YbPtSb (F-43m), (110) surface, ending in YbPtSb over YbPtSb | DFT (r2SCAN) | moment within spheres of topmost atoms (Yb): 0.29 μB
zinc monoxide, Ag-vacancy pair (AgZn–VZn) | DFT (r2SCAN) | lowest energy found relative to the nearest pair (charge -3, 4.56 Å apart): -0.07 eV
monoclinic Ga2PbTe4 (C2/m, #12) | HSE12s | volume: 35 Å³ per atom
tetragonal SrNi4Zn8 (I4/mmm, #139) | DFT (r2SCAN) | interband ε2 (0.5 eV): 60 | interband ε2 (0.75 eV): 32 | interband ε2 (1 eV): 24 | interband ε2 (1.25 eV): 21 | interband ε2 (1.5 eV): 15 | interband ε2 (2 eV): 17
orthorhombic Zn6Se4TeS (C222, #21) | DFT (r2SCAN) | bulk modulus: 65 GPa
AlGaN2(10-10) covered by IrSi | DFT (r2SCAN) | interface energy: 1.79 J/m²
monoclinic potassium tetrafluoropalladate(II) (C2/m, #12) | DFT (r2SCAN) | elastic constant (C44): 14.6 GPa | elastic constant (C55): 12.6 GPa | elastic constant (C66): 11.4 GPa | elastic constant (C15): 9.1 GPa | elastic constant (C25): 1.2 GPa | elastic constant (C35): 4.5 GPa
C9H16N2O7S (P21) | r²SCAN+rVV10 | mean Bader charge (C): 0.50 e | mean Bader charge (H): 0.23 e | mean Bader charge (O): -1.30 e | mean Bader charge (N): -1.22 e | mean Bader charge (S): 3.39 e
orthorhombic Ca2Ir3Al9 (Cmcm, #63) | DFT (r2SCAN) | interband ε2 (3 eV): 19 | interband ε2 (5 eV): 8.6
ferroelectric lithium metatantalate, antisite Li on the Ta sublattice (LiTa), growth conditions most conducive to defect formation | r²SCAN with HSE06 band edges | formation energy with Fermi level at valence band top (charge 0): 5.56 eV | formation energy with Fermi level at valence band top (charge -1): 7.78 eV | formation energy with Fermi level at valence band top (charge -2): 10.24 eV | formation energy with Fermi level at valence band top (charge -4): 13.32 eV
orthorhombic ZrZnInAl (Pmmm, #47) | DFT (r2SCAN) | density of states within about 0.2 eV of the Fermi level: 0.240 states/eV per atom | mean Fermi velocity: 8.577 10⁵ m/s | shear modulus (Hill average): 68.94 GPa | Young's modulus (Hill average): 169.5 GPa | Poisson's ratio (Hill average): 0.229 | longitudinal speed of sound in a polycrystal: 5.383 km/s
mullite-type Bi2Fe2Al2O9 | r²SCAN+U shifted to the HSE06 gap | refractive index at 589 nm (along a): 2.12 | refractive index at 589 nm (along b): 2.12 | refractive index at 589 nm (along c): 2.11
orthorhombic Mg8RuSn2 (Immm, #71) | DFT (r2SCAN) | resistivity times mean free path along worst axis: 28.1 ×10⁻¹⁶ Ω m²
rhombohedral Bi4F15 (R-3c, #167) | DFT (r2SCAN) (remark: metallic, and in good metals electrons carry most of the heat) | bulk over shear modulus: 2.29 | longitudinal sound speed: 3.68 km/s | transverse sound speed: 1.93 km/s | mean sound speed: 2.16 km/s | Debye temperature: 258 K | minimum lattice thermal conductivity: 0.67 W/(m K)
rhombohedral La2PtAl(11-20) (R3m, #160), d_slab = 13.6 Å | optPBE-vdW | calculated band gap: 0.0 eV
orthorhombic YNiIn2 (Cmcm, #63) | DFT (r2SCAN) | unscreened plasma energy of free electrons: 3.75 eV | least unscreened plasma energy over polarisations: 3.20 eV | lowest plasmon: 12.68 eV | plasmonic quality −ε1/ε2 at 633 nm: 0.02 | sunlight absorbed by an opaque piece: 45 % | daylight through a 10 nm film: 27 %
film of Ga(100) (Cmce) on GeSe(100) (Pnma) | r²SCAN+rVV10 | shortest distance across: 2.77 Å | interface dipole: 0.106 eV
Zr(SeO3)2 (P21/c), (011) surface, ending in O over Se and O, from the bulk band edges | hybrid DFT (HSE06) | surface electron affinity: 3.5 eV
BaGe2P2 (P42mc), at 300 K | DFT (r2SCAN) | frequency below which heat is carried (50%): 30 cm-1 | frequency below which heat is carried (90%): 84 cm-1
film of Al(111) (Fm-3m) on Hf5Te4(110) (I4/m) | r²SCAN+rVV10 | work of separation: 1.18 J/m² | shortest distance across: 2.84 Å | contact potential: 0.573 eV
tetragonal Cu2ZnBr4(101) (I-42m, #121), d_slab = 5.0 Å | hybrid DFT (HSE06) | calculated band gap: 3.6 eV
Ta3Nb3Ir2 (Pmm2) | SevenNet-0 (machine-learned potential) | bulk modulus: 221 GPa
orthorhombic Ce2Pt8P (Amm2, #38) | DFT (r2SCAN) | mean Bader charge (Ce): 1.76 e | mean Bader charge (Pt): -0.47 e | mean Bader charge (P): 0.23 e
monoclinic Na4Y2ScInS8 (C2/m, #12), ε_biax = +1% in the (100) plane | rVV10 | calculated band gap: 1.1 eV
tetragonal Sr2Ag3InAl4 (P-4m2, #115) | DFT (r2SCAN) | nearest neighbours (Ag–Al): 2.60 Å | nearest neighbours (In–Al): 2.76 Å | nearest neighbours (Sr–Al): 3.41 Å
orthorhombic LaNi3In6 (Pmmn, #59) | DFT (r2SCAN) | bulk modulus: 85 GPa
hexagonal BaPt5(10-11) (P6/mmm, #191), terminated by a half-occupied layer of Pt over Pt and BaPt2 | DFT (r2SCAN) | surface energy: 1.6 J/m²
arsenopyrite (iron arsenide sulfide), As vacancy (VAs), growth conditions most conducive to defect formation | r²SCAN with HSE06 band edges (remark: further charges may be stable) | formation energy with Fermi level at valence band top (charge +1): 2.03 eV | formation energy with Fermi level at valence band top (charge 0): 2.47 eV | formation energy with Fermi level at valence band top (charge -1): 3.20 eV | formation energy with Fermi level at valence band top (charge -3): 5.79 eV
TaNb2Mo5 (I4/mmm), on the lattice of TaW2Mo5 | r²SCAN+SOC | density of states within about 0.2 eV of the Fermi level: 0.471 states/eV per atom
tetragonal V2Pt9Zn (P4/mmm, #123) | r²SCAN + spin-orbit coupling | orbital moments (spins along c, V): 0.051 μB | orbital moments (spins along a, V): 0.042 μB
orthorhombic Zn2VO4(OH) (Pnma, #62) | r²SCAN shifted to the HSE06 gap | refractive index at long wavelengths: 2.00 | electronic permittivity: 3.99 | refractive index at 589 nm: 2.05 | birefringence at long wavelengths: 0.020 | birefringence at 589 nm: 0.019 | Abbe number: 27
La2Mo2O7 (Fd-3m), double counting: following, bands: r2scan, kelvin: 600 | r²SCAN+DMFT at 600 K, paramagnetic | paramagnet's gap by DMFT: 0.0 eV | paramagnet's largest lasting local moment along one axis by DMFT: 1.72 μB | largest instantaneous local moment along one axis by DMFT: 2.16 μB